According to PET-OMat-S (machine-learned potential), SrBi2S4 (space group Cmcm, No. 63) has a B0 of 54 GPa.
According to r2SCAN, Lu(CH3ON)2(HCO2)3 (space group C2) has a B0 of 41 GPa.